{"compound": "tetragonal Ba2Zn intermetallic", "space_group": "I4/mmm", "method": "r2SCAN meta-GGA", "ρ (I ∥ a) at 300 K [uOhm cm]": 42, "resistivity ρc at T = 300 K [uOhm cm]": 54}
{"compound": "orthorhombic Ho2NiSn6 intermetallic", "space_group": "Cmmm", "method": "r2SCAN meta-GGA", "ρ (I ∥ a) at 300 K [uOhm cm]": 12, "ρb(300 K) [uOhm cm]": 52, "resistivity ρc at T = 300 K [uOhm cm]": 15}
{"compound": "WC-type RuB", "method": "r2SCAN meta-GGA", "ρ (I ∥ a) at 300 K [uOhm cm]": 5.0, "resistivity ρc at T = 300 K [uOhm cm]": 18}
{"compound": "V5B6", "space_group": "Cmmm", "method": "r2SCAN meta-GGA", "ρ (I ∥ a) at 300 K [uOhm cm]": 12, "ρb(300 K) [uOhm cm]": 11, "resistivity ρc at T = 300 K [uOhm cm]": 16}
{"compound": "rhombohedral tin phosphide SnP3", "space_group": "R-3m", "method": "PBEsol with spin–orbit coupling", "ρ (I ∥ a) at 300 K [uOhm cm]": 48, "resistivity ρc at T = 300 K [uOhm cm]": 22}
{"compound": "Pt2SnSi2", "space_group": "P63/mmc", "method": "r2SCAN meta-GGA", "ρ (I ∥ a) at 300 K [uOhm cm]": 10, "resistivity ρc at T = 300 K [uOhm cm]": 22}
{"compound": "orthorhombic MnCo4Ga3 intermetallic", "space_group": "Pmmm", "method": "DFT (PBEsol)", "ρ (I ∥ a) at 300 K [uOhm cm]": 16, "ρb(300 K) [uOhm cm]": 19, "resistivity ρc at T = 300 K [uOhm cm]": 26}
{"compound": "orthorhombic niobium boride Nb5B6", "space_group": "Cmmm", "method": "r2SCAN meta-GGA", "ρ (I ∥ a) at 300 K [uOhm cm]": 11, "ρb(300 K) [uOhm cm]": 12, "resistivity ρc at T = 300 K [uOhm cm]": 14}
{"compound": "tetragonal MgZrBi intermetallic", "space_group": "P4/nmm", "method": "PBEsol with spin–orbit coupling", "ρ (I ∥ a) at 300 K [uOhm cm]": 11, "resistivity ρc at T = 300 K [uOhm cm]": 230}
{"compound": "hexagonal yttrium palladium aluminum silicide Y3PdAl3Si2", "space_group": "P-62m", "method": "r2SCAN meta-GGA", "ρ (I ∥ a) at 300 K [uOhm cm]": 44, "resistivity ρc at T = 300 K [uOhm cm]": 63}